First-principles data

- a-(SiO₂)₀.₄₅₉(ZrO₂)₀.₃₆₅(Ta₂O₅)₀.₁₇₆: r2SCAN+rVV10 (remark: a learned potential made the glass) harmonic vibrational heat capacity per unit mass at 500 K 0.517 J g⁻¹ K⁻¹, harmonic vibrational heat capacity per unit mass at 600 K 0.541 J g⁻¹ K⁻¹
- amorphous Ge22Te78 oxide: r2SCAN+rVV10 (remark: a learned potential made the glass) harmonic vibrational heat capacity per unit mass at 500 K 0.454 J g⁻¹ K⁻¹, harmonic vibrational heat capacity per unit mass at 600 K 0.468 J g⁻¹ K⁻¹
- a-Sb₅Te₄₇Se₄₈: r2SCAN+rVV10 (remark: a learned potential made the glass) harmonic vibrational heat capacity per unit mass at 500 K 0.237 J g⁻¹ K⁻¹, harmonic vibrational heat capacity per unit mass at 600 K 0.238 J g⁻¹ K⁻¹